First-principles data

| compound | space group | system | theory | result |
|---|---|---|---|---|
| CaZn2TeO6 | R3, rhombohedral | - | r2SCAN + SOC | valence spin splitting 21 meV; conduction spin splitting 0.00 meV |
| KCu2Ni2S3 | P4mm, tetragonal | double counting: fixed, bands: r2scan, kelvin: 600 | r2SCAN+DMFT at 600 K with a fixed double counting | magnetic ions' share of the states at the poorer edge of the gap by DMFT, taken as 0 if there is no gap or a wide band sets it 0.00 % |